Calculated properties

r²SCAN gives Ba2AuGa4Ge3 in P-4m2 an ε_2 at 0.5 eV excluding the intraband (Drude) term of 72, an ε_2 at 0.75 eV excluding the intraband (Drude) term of 38, an ε_2 at 1 eV excluding the intraband (Drude) term of 31, an ε_2 at 1.25 eV excluding the intraband (Drude) term of 26, an ε_2 at 1.5 eV excluding the intraband (Drude) term of 27 and an ε_2 at 2 eV excluding the intraband (Drude) term of 20.
r²SCAN gives Zr₂CrIr₂CuAl₂ in #115 an ε_2 at 0.5 eV excluding the intraband (Drude) term of 14, an ε_2 at 0.75 eV excluding the intraband (Drude) term of 13, an ε_2 at 1 eV excluding the intraband (Drude) term of 15, an ε_2 at 1.25 eV excluding the intraband (Drude) term of 19, an ε_2 at 1.5 eV excluding the intraband (Drude) term of 22 and an ε_2 at 2 eV excluding the intraband (Drude) term of 19.
r²SCAN gives CaSc₃Se₄ in #123 an ε_2 at 3 eV excluding the intraband (Drude) term of 0.91 and an ε_2 at 5 eV excluding the intraband (Drude) term of 7.8.
r²SCAN gives Ba₃ZnTe₂O₉ in #164 an ε_2 at 3 eV excluding the intraband (Drude) term of 0.44 and an ε_2 at 5 eV excluding the intraband (Drude) term of 1.3.
r²SCAN gives Cu₂AgAu₂ in #127 an ε_2 at 3 eV excluding the intraband (Drude) term of 7.8 and an ε_2 at 5 eV excluding the intraband (Drude) term of 4.3.
r²SCAN gives CaNiGa₂ in #63 an ε_2 at 3 eV excluding the intraband (Drude) term of 12 and an ε_2 at 5 eV excluding the intraband (Drude) term of 6.0.
r²SCAN gives NbCoAl in #189 an ε_2 at 0.5 eV excluding the intraband (Drude) term of 24, an ε_2 at 0.75 eV excluding the intraband (Drude) term of 25, an ε_2 at 1 eV excluding the intraband (Drude) term of 32, an ε_2 at 1.25 eV excluding the intraband (Drude) term of 35, an ε_2 at 1.5 eV excluding the intraband (Drude) term of 35 and an ε_2 at 2 eV excluding the intraband (Drude) term of 31.
r2SCAN+rVV10 predicts that CaLa₂Bi₂ in #127 has an ε_2 at 3 eV excluding the intraband (Drude) term of 12 and an ε_2 at 5 eV excluding the intraband (Drude) term of 8.8.
r²SCAN gives MgPd₅Au₆ in #71 an ε_2 at 0.5 eV excluding the intraband (Drude) term of 53, an ε_2 at 0.75 eV excluding the intraband (Drude) term of 25, an ε_2 at 1 eV excluding the intraband (Drude) term of 22, an ε_2 at 1.25 eV excluding the intraband (Drude) term of 23, an ε_2 at 1.5 eV excluding the intraband (Drude) term of 20 and an ε_2 at 2 eV excluding the intraband (Drude) term of 16.
r²SCAN gives SrPd₂Sb₂ in #11 an ε_2 at 3 eV excluding the intraband (Drude) term of 6.6 and an ε_2 at 5 eV excluding the intraband (Drude) term of 7.2.
r2SCAN+rVV10 gives Zr2PTe2 in R-3m an ε_2 at 0.5 eV excluding the intraband (Drude) term of 20, an ε_2 at 0.75 eV excluding the intraband (Drude) term of 14, an ε_2 at 1 eV excluding the intraband (Drude) term of 7.4, an ε_2 at 1.25 eV excluding the intraband (Drude) term of 6.5, an ε_2 at 1.5 eV excluding the intraband (Drude) term of 6.7 and an ε_2 at 2 eV excluding the intraband (Drude) term of 12.
r²SCAN gives Sc₈Ag₂Zn in #12 an ε_2 at 3 eV excluding the intraband (Drude) term of 10 and an ε_2 at 5 eV excluding the intraband (Drude) term of 4.1.
r²SCAN gives ordered Ti₂Ga₀.₅Al₂.₅ in #83 an ε_2 at 3 eV excluding the intraband (Drude) term of 14 and an ε_2 at 5 eV excluding the intraband (Drude) term of 11.
r²SCAN predicts that Y₄GaC₂S in #187 has an ε_2 at 0.5 eV excluding the intraband (Drude) term of 2.2, an ε_2 at 0.75 eV excluding the intraband (Drude) term of 6.1, an ε_2 at 1 eV excluding the intraband (Drude) term of 14, an ε_2 at 1.25 eV excluding the intraband (Drude) term of 18, an ε_2 at 1.5 eV excluding the intraband (Drude) term of 14 and an ε_2 at 2 eV excluding the intraband (Drude) term of 11.
r²SCAN predicts that SrNi2 in C2/m has an ε_2 at 3 eV excluding the intraband (Drude) term of 9.7 and an ε_2 at 5 eV excluding the intraband (Drude) term of 4.7.
r²SCAN predicts that BaMgCu₂Si₂ in #164 has an ε_2 at 0.5 eV excluding the intraband (Drude) term of 40, an ε_2 at 0.75 eV excluding the intraband (Drude) term of 12, an ε_2 at 1 eV excluding the intraband (Drude) term of 12, an ε_2 at 1.25 eV excluding the intraband (Drude) term of 12, an ε_2 at 1.5 eV excluding the intraband (Drude) term of 9.2 and an ε_2 at 2 eV excluding the intraband (Drude) term of 8.7.
r²SCAN predicts that Hf4Zr3N8 in C2/m has an ε_2 at 3 eV excluding the intraband (Drude) term of 4.5 and an ε_2 at 5 eV excluding the intraband (Drude) term of 4.4.
r²SCAN gives YPdSi₂ in #62 an ε_2 at 3 eV excluding the intraband (Drude) term of 14 and an ε_2 at 5 eV excluding the intraband (Drude) term of 8.5.
r²SCAN predicts that YbPt₂Si in #62 has an ε_2 at 0.5 eV excluding the intraband (Drude) term of 64, an ε_2 at 0.75 eV excluding the intraband (Drude) term of 40, an ε_2 at 1 eV excluding the intraband (Drude) term of 30, an ε_2 at 1.25 eV excluding the intraband (Drude) term of 27, an ε_2 at 1.5 eV excluding the intraband (Drude) term of 20 and an ε_2 at 2 eV excluding the intraband (Drude) term of 18.
r²SCAN predicts that Mg₆PtSn₂ in #71 has an ε_2 at 0.5 eV excluding the intraband (Drude) term of 41, an ε_2 at 0.75 eV excluding the intraband (Drude) term of 28, an ε_2 at 1 eV excluding the intraband (Drude) term of 30, an ε_2 at 1.25 eV excluding the intraband (Drude) term of 31, an ε_2 at 1.5 eV excluding the intraband (Drude) term of 18 and an ε_2 at 2 eV excluding the intraband (Drude) term of 8.9.
r²SCAN gives MgMnNi₂C in #123 an ε_2 at 3 eV excluding the intraband (Drude) term of 9.9 and an ε_2 at 5 eV excluding the intraband (Drude) term of 6.9.
r²SCAN gives Li₆CdPb in #166 an ε_2 at 0.5 eV excluding the intraband (Drude) term of 71, an ε_2 at 0.75 eV excluding the intraband (Drude) term of 28, an ε_2 at 1 eV excluding the intraband (Drude) term of 16, an ε_2 at 1.25 eV excluding the intraband (Drude) term of 14, an ε_2 at 1.5 eV excluding the intraband (Drude) term of 13 and an ε_2 at 2 eV excluding the intraband (Drude) term of 5.1.
r2SCAN+rVV10 predicts that Ga₂GePo in #122 has an ε_2 at 0.5 eV excluding the intraband (Drude) term of 2.4, an ε_2 at 0.75 eV excluding the intraband (Drude) term of 2.6, an ε_2 at 1 eV excluding the intraband (Drude) term of 3.0, an ε_2 at 1.25 eV excluding the intraband (Drude) term of 3.9, an ε_2 at 1.5 eV excluding the intraband (Drude) term of 11 and an ε_2 at 2 eV excluding the intraband (Drude) term of 16.
r²SCAN gives PtTi₃N₂ in #194 an ε_2 at 3 eV excluding the intraband (Drude) term of 10 and an ε_2 at 5 eV excluding the intraband (Drude) term of 9.0.